Simulation summary

Q: What does r2SCAN meta-GGA give for Pu2AsS (space group R-3m, #166)?
A: The color coordinate L* is 65, the a* is -4, the CIELAB b* is 6 and the CIELAB chroma C* is 7.

Task: estimate the r²SCAN+rVV10 result for a Mo substitutional on Mn (MoMn) in MnW2Ti (space group F-43m, #216) (1 in 8).
Answer: mean density of states in a window of roughly ±0.4 eV centred on EF 0.660 states/eV per atom

Q: What does r2SCAN meta-GGA give for Ga2Zn2MgLa (space group P-3m1, #164)?
A: The reflectivity at 450 nm is 60 %, the reflectivity at 550 nm is 57 %, the reflectivity at 633 nm is 57 % and the reflectivity at 650 nm is 56 %.

Q: What does r2SCAN meta-GGA give for AlCa3P3 (space group Cmce, #64)?
A: The average on-site harmonic force constant for calcium is 72 N/m, the average on-site harmonic force constant for aluminum is 183 N/m and the average on-site harmonic force constant for phosphorus is 116 N/m.

Q: What does HSE06 hybrid DFT give for PbCoNb (space group F-43m, #216)?
A: The theoretical smallest direct gap is 1.57 eV.

Task: estimate the DFT (PBEsol) result for ordered Rb2Se0.5Te0.5 (space group R-3m, #166).
Answer: single-crystal elastic constant C33 21.90 GPa, single-crystal elastic constant C44 6.80 GPa, Poisson's ratio νH in the Hill approximation 0.309, polycrystalline longitudinal sound velocity 2.584 km s⁻¹, S-wave velocity of the polycrystalline material 1.360 km s⁻¹ and Debye temperature derived from elastic moduli 126.5 K

Q: What does r²SCAN with spin–orbit coupling give for holes in Li2GeO3 (space group Cmc21)?
A: The Seebeck coefficient (1e+18 cm⁻³ doping, 900 K) is 886 μV/K, the Seebeck coefficient (1e+19 cm⁻³ doping, 900 K) is 688 μV/K, the Seebeck coefficient (1e+20 cm⁻³ doping, 900 K) is 489 μV/K and the Seebeck coefficient (1e+21 cm⁻³ doping, 900 K) is 291 μV/K.

Task: estimate the r2SCAN meta-GGA result for Al8Hf3Sc (space group P3m1, #156).
Answer: dNN(Al–Al) 2.56 Å, shortest Hf–Al bond length 3.07 Å and shortest Sc–Al bond length 3.08 Å